Simulation summary

Boltzmann equation in r2SCAN+U predicts that scheelite-type barium tungstate (temperature: 300) has an average lattice thermal conductivity at 300 K from the Boltzmann transport equation with r2SCAN+U of 2.56 W/mK, a smallest principal value of the lattice thermal conductivity tensor at 300 K from the Boltzmann transport equation with r²SCAN+U of 2.33 W/mK, a κ$_{lat}$ anisotropy ratio (max/min) at 300 K from BTE calculations using r2SCAN with a Hubbard U correction of 1.15, a r2SCAN+U average phonon linewidth-to-frequency ratio at 300 K of 2.4 % and a proportion of κ$_{lat}$ carried by intermode tunnelling at 300 K calculated with r2SCAN+U of 8 %. Experiment gives BaWO4 (I41/a) a thermal conductivity of 3 W/(m K) (single crystal, 298 K).